Calculated properties

Task: estimate the the bands' velocities (r2SCAN, with PBEsol's spin-orbit correction) result for tetragonal BaPtIn3 [I4mm].
Answer: plasma energy in r2SCAN, with any correction for spin-orbit coupling 4.65 eV